Computed values

We ran DFT-r2SCAN on the (110) surface of tetragonal AlW$_2$ (space group P4$_2$/mnm) and found that its surface energy is 2.69 J/m2.